Compound & Space group & Theory & Remark & Result \\
\hline
Na3LaI6 & R3 & r2SCAN & - & unit cell volume (hexagonal axes, Z = 3) 1228 Å³ \\
KLiTa2O6 & C2, No. 5 & PBEsol & - & cell volume V 275.5 Å³; number of formula units Z 2; volume per atom 13.78 Å³ \\
boehmite (HAlO2) & Cmc21, No. 36 & optPBE-vdW & - & volume of the unit cell 132.1 Å³; number of atoms in the cell 16 \\
Ba2SrNiO4 & C2/c & r2SCAN & - & unit-cell volume (Z = 4) 558.1 Å³; volume per atom 17.44 Å³ \\
VOBr2I & C2/m & rev-vdW-DF2 & - & volume of the conventional unit cell (Z = 4) 489.3 Å³ \\
NbSe2 (niobium diselenide) & P63/mmc, No. 194 & HSE06+D3(BJ) & - & cell volume V 237.6 Å³; number of atoms in the cell 12 \\
YNb3C3 & C2/m & r2SCAN & - & unit cell volume (Z = 12) 1171 Å³ \\
beta-FeSe & P4/nmm & r²SCAN+rVV10 & not the ground state; doubtful & volume of the conventional unit cell 72.22 Å³; number of atoms in the cell 4 \\